{"formula": "YInBr6", "sg": "C2", "xc": "r2SCAN+rVV10", "electron effective mass at 18° from the normal to the bc plane [m_e]": 0.70, "electron effective mass m_e* along the b direction [m_e]": 0.83, "electron effective mass m_e* at 18° from c [m_e]": 2.0}
{"formula": "Na2HfGeTe4", "sg": "P2/m", "xc": "r2SCAN+rVV10", "electron effective mass m_e* along the b direction [m_e]": 0.18, "electron effective mass at 2° from [101] [m_e]": 0.85, "m_e* along [10−1] [m_e]": 21}
{"formula": "BiVSbO6", "sg": "C2/c", "xc": "r2SCAN+U", "electron effective mass at 31° from the normal to the bc plane [m_e]": 1.3, "electron effective mass at 4° from [10−1] [m_e]": 2.6, "electron effective mass m_e* along the b direction [m_e]": 8.5}
{"formula": "C6H15Cl3N3P3", "sg": "P-1", "xc": "r2SCAN+rVV10", "a-axis electron effective mass [m_e]": 0.29, "electron effective mass at 3° from [01−1] [m_e]": 14}
{"formula": "K2MnBr4Cl2", "sg": "I4/mmm", "xc": "r2SCAN+U+rVV10", "electron eff. mass (ab plane) [m_e]": 0.95, "c-axis electron effective mass [m_e]": 0.84}
{"formula": "Li2Cu5Si4O14", "sg": "P-1", "xc": "r2SCAN", "electron effective mass at 23° from the normal to the bc plane [m_e]": 9.5}
{"formula": "Rb3PrTb2S6", "sg": "C2/m", "xc": "r2SCAN+rVV10", "electron effective mass m_e* along the b direction [m_e]": 0.50, "electron effective mass along a direction 2° from [100] [m_e]": 0.51, "electron effective mass in a direction tilted 2 degrees from the perpendicular to the ab plane [m_e]": 0.69}
{"formula": "Nb2Ir2SnGe", "sg": "Pm", "xc": "r2SCAN", "m_e* along [101] [m_e]": 0.26, "m_e* along [10−1] [m_e]": 0.31, "electron effective mass m_e* along the b direction [m_e]": 0.31}
{"formula": "C16H10CdN4O4S2", "sg": "P-1", "xc": "r2SCAN+rVV10", "effective electron mass at 13° to the b* axis [m_e]": 7.6, "electron effective mass along a direction 11° from [100] [m_e]": 21}
{"formula": "BaCa2Y6O12", "sg": "P-6", "xc": "r2SCAN", "electron eff. mass (ab plane) [m_e]": 4.0, "c-axis electron effective mass [m_e]": 0.29}
{"formula": "K2CeYO4", "sg": "P2/m", "xc": "r2SCAN+U", "electron effective mass in a direction tilted 8 degrees from the perpendicular to the ab plane [m_e]": 0.70, "effective electron mass m*_e (⊥ to that direction) [m_e]": 0.86}
{"formula": "LaEuGe2O7", "sg": "C2", "xc": "r2SCAN", "electron effective mass in a direction tilted 24 degrees from the perpendicular to the ab plane [m_e]": 9.8, "electron effective mass m_e* along the b direction [m_e]": 14, "electron effective mass at 7° from [10−1] [m_e]": 30}